DFT results

When anti-CdI2-type Ti2O (uniaxially strained by -2% along [1-100]) is calculated with PBEsol+DMFT, the electronic heat capacity coefficient γ is 3.153 mJ/(mol K²).
When Ti2ZrHfC2N2 (C2/m) is calculated with PBEsol+DMFT, the electronic heat capacity coefficient γ is 7.424 mJ/(mol K²).